MoTa2NbC4 (P4/mmm)
functional: DFT (r2SCAN)
unit cell volume: 87.71 Å³
number of formula units Z: 1

rhombohedral ScInS$_2$ (R3m)
functional: SevenNet-l3i5 (machine-learned potential)
cell volume (hexagonal axes, 12 atoms): 272.0 Å³

trigonal RbMgBiCl$_6$ (P312)
functional: DFT (PBEsol)
unit cell volume: 285.2 Å³
number of atoms in the cell: 9
volume per atom: 31.69 Å³

Ca2CdZnSe4 (I-42m)
functional: DFT (r2SCAN)
cell volume V: 484.2 Å³
number of atoms in the cell: 16

rhombohedral Y$_2$Te$_3$ (R$\bar{3}$m)
functional: r2SCAN+rVV10
cell volume V (hexagonal axes): 518.4 Å³
number of atoms in the cell: 15
volume per atom: 34.56 Å³

cubic NaGaH$_4$ (F$\bar{4}$3m)
functional: HISS
volume of the unit cell (24 atoms): 327.4 Å³

AtBr2Cl (Cmc21)
functional: DFT (LDA)
volume of the conventional unit cell (16 atoms): 494.4 Å³
volume per atom: 30.90 Å³

RuAl2 (I4/mmm)
functional: DFT (PBEsol)
remark: doubtful: it relaxed to a cell whose proportions differ from the given one's by over 8%
unit-cell volume: 82.06 Å³
number of atoms in the cell: 6